Calculated properties

r²SCAN gives LaPtGa (P6₃/mmc, #194) a CIE L* of 73, a color coordinate a* of 12, a b* (CIELAB color) of 14 and a chroma in the CIE L*a*b* colour space of 18.
r²SCAN predicts that TiSn₃S₆Se₂ (C2, #5) (at 1 GPa) has a first-shell S bond distance (max.) of 2.610 angstrom and a volume change of -2.217 %.
MACE-MPA-0+D3(BJ) (machine-learned potential) predicts that ordered GaTe₀.₅Se₀.₅ (P-3m1, #164) (P-3m1 order with 17% unlike pairs) has a bulk elastic modulus of 33 GPa.
HSE06+D3(BJ) gives Y4TeSe3At4 (Cm) a V/N of 34 Å3/atom.
r²SCAN predicts that Sr3Ca3SeTeS4 (C2) (2 + 2 superlattice) has a hole effective mass (harmonic mean over directions) of 0.554 m_e.
HSE predicts that Ta₂W₃(10-11) (R-3m, #166) (15.0 Å film) (remark: doubtful: it includes the strain energy of another functional's geometry) has a surface energy of 3.8 J m-2.
LDA gives BaHfBi₂ (R-3m, #166) a V/N of 32 Å3/atom.
r2SCAN with HSE06 band edges gives Hg_Ag in Ag₂HgGeS₄ (Pc, #7) (site 2a at 0.23 0.32 0.75, in the growth that favours it most) a defect formation energy of the +1 charge state for EF at the valence band edge of -0.83 eV, a defect formation energy of the 0 charge state for EF at the valence band edge of 0.69 eV and a defect formation energy of the -1 charge state for EF at the valence band edge of 2.55 eV.
r²SCAN gives DyMn₂ (Fd-3m, #227) an electron occupation of the 5d subshell per dysprosium atom of 2.5, a DOS-weighted average of E − EF over occupied Dy 5d states of -1.70 eV, an electron occupation of the 3d subshell per manganese atom of 5.5 and a DOS-weighted average of E − EF over occupied Mn 3d states of -3.31 eV.
r²SCAN gives Rb₂K₃OsO₆ (C2/m, #12) a magnetic moment per atom of 0.0 μB per atom.
r²SCAN predicts that TiWGe (Pnma, #62) has a mean atoms-in-molecules (AIM) basin volume for Ti of 10.7 Å3, a mean atoms-in-molecules (AIM) basin volume for W of 18.4 Å3 and a mean atoms-in-molecules (AIM) basin volume for Ge of 18.3 Å3.
r2SCAN+rVV10 gives Cs₂CuMnSe₄ (Fddd, #70) a density of states at the Fermi level of 0.076 per eV per atom.
LDA gives Pt₃Co₃Ni₄ (P3m1, #156) a magnetic moment per atom of 0.8 μB per atom.
HSE gives La2GeH2 (I4/mmm) a density ρ of 6.12 g/cm³ and a ΔE vs. competing phases of 47 meV per atom.
r2SCAN+U gives KUSiO5 (C2/c) a mean atoms-in-molecules (AIM) basin volume for K of 18.8 Å3, a mean atoms-in-molecules (AIM) basin volume for U of 15.7 Å3, a mean atoms-in-molecules (AIM) basin volume for Si of 2.9 Å3 and a mean atoms-in-molecules (AIM) basin volume for O of 16.7 Å3.
r2SCAN+rVV10 predicts that a film of Cu(111) on Bi(0001) has an ideal work of separation of 1.22 J m-2, a shortest nearest-neighbour distance across the interface of 2.62 angstrom and a junction contact potential of 0.841 eV.
PET-OMat-S+D3(BJ) (machine-learned potential) predicts that ordered Zr₀.₅Ti₀.₅S₂Br₂ (C2, #5) has a V/N of 24 Å3/atom.
r2SCAN+U gives FeTiIrO₆ (P-31c, #163) a plasma frequency of 0.98 eV, an RMS Fermi velocity of 1.14 ×10⁵ m/s, a bulk resistivity × electron mean free path of 64.5 ×10⁻¹⁶ Ω m², a lowest Drude plasma frequency of 0.88 eV, a maximum plasma energy ħω_p of 1.03 eV and a ρλ product along the best axis of 62.4 ×10⁻¹⁶ Ω m².
r²SCAN predicts that neutral V_Ni in SrNi₂P₂ (I4/mmm, #139) (Ni-rich) has a defect formation enthalpy ΔHf of 1.4 eV.
GW (G0W0 from r2SCAN) gives Ba₃SSe₂ (P-3m1, #164) (-1% biaxial strain in the (11-20) plane) a computed band gap Eg of 3.4 eV.
r2SCAN+D3 gives Ge₃₉Se₆₁ glass (remark: a learned potential made the glass) an energy of formation (E_form) of -0.180 eV atom⁻¹.
r2SCAN+rVV10 shifted to the HSE06 gap predicts that Cd3Te2Se (Cc) has a refractive index n (λ → ∞) of 2.63, an ε_inf of 6.93, a n(589 nm) of 2.89, an optical anisotropy Δn in the long-wavelength limit of 0.001, a birefringence at 589 nm of 0.020 and a direct absorption onset at α = 1 μm⁻¹ of 1.52 eV.
r²SCAN predicts that BaCaNi3Ge2 (Pmma) has a single-crystal elastic constant C11 of 92.0 GPa, a single-crystal elastic constant C12 of 56.2 GPa, a single-crystal elastic constant C13 of 52.1 GPa, a single-crystal elastic constant C22 of 156 GPa, a single-crystal elastic constant C23 of 32.7 GPa and a single-crystal elastic constant C33 of 75.0 GPa.
r²SCAN predicts that KLi₆BiO₆ (R-3m, #166) has a computed band gap Eg of 2.3 eV.
r²SCAN gives ordered PtSe₀.₂S₀.₈ (P4₂/m, #84) a modulus of rigidity (G) of 33 GPa and a modulus of elasticity of 92 GPa.
GGA-PBEsol gives SrIrRhO6 (P312) a lattice constant a of 5.234 angstrom, a cell parameter along the c axis of 5.159 angstrom, a density ρ of 6.495 g/cm³ and an average distance from each atom to its closest neighbor of 1.996 angstrom.
r²SCAN predicts that TlZrF₅ (P2₁/c, #14) has a mean atoms-in-molecules (AIM) charge on Tl of 0.91 e, a mean atoms-in-molecules (AIM) charge on Zr of 2.90 e and a mean atoms-in-molecules (AIM) charge on F of -0.76 e.
r²SCAN predicts that Ag₆GeO₄(SeO₄) (I4₁/amd, #141) has an electron occupation of the 4d subshell per silver atom of 9.8, a DOS-weighted average of E − EF over occupied Ag 4d states of -2.94 eV, an electron occupation of the 4s subshell per germanium atom of 0.5, a DOS-weighted average of E − EF over occupied Ge 4s states of -8.36 eV, an electron occupation of the 4p subshell per germanium atom of 1.0 and a DOS-weighted average of E − EF over occupied Ge 4p states of -5.54 eV.
r²SCAN gives Ti₃RuO₈ (Immm, #71) a modulus of rigidity (G) of 110 GPa, a modulus of elasticity of 286 GPa, a Poisson ratio (ν) of 0.30, a density ρ of 4.91 g/cm³, a modulus of hydrostatic compression of 241 GPa and a universal elastic anisotropy (AU) of 1.6.
r2SCAN+U gives Ca₂MnCr₂O₈·2H₂O (P-1, #2) an energy above the convex hull of 77 meV per atom and a density ρ of 3.29 g/cm³.
r2SCAN+rVV10 with HSE06 band edges gives Pd(100) deposited on InGaP₂(112) [zincblende (110)] (remark: this method failed a lab check: a barrier's change between two metals on one substrate) an electron Schottky barrier of 0.655 eV and a hole Schottky barrier of 1.13 eV.
HSE predicts that SrNiSi (P4/nmm) (-1% biaxial strain in the (001) plane) has a lowest zone-center optical phonon frequency (negative if imaginary) of 80.79 cm^-1.